Compound; Space group; Functional; Remark; Highest-frequency Γ mode without LO–TO splitting [cm-1]
Sc3PtGaAl2SnGe; Ima2, No. 46; PET-OMat-S (machine-learned potential); without LO-TO splitting; 330